First-principles data

[DFT (r2SCAN)] RuFeBa₂O₆ [Fm-3m]: conventional cell volume = 518.4 Å³, number of atoms in the cell = 40
[DFT (r2SCAN)] KGeON [Pca2₁]: volume of the conventional unit cell = 242.6 Å³, number of atoms in the cell = 16
[DFT (LDA)] Ta₂MoSe₃Te₃ [P3m1]: unit-cell volume = 204.6 Å³, number of atoms in the cell = 9
[DFT (r2SCAN)] Ba2AuSb [R-3m]: conventional cell volume (hexagonal axes, 12 atoms) = 423.5 Å³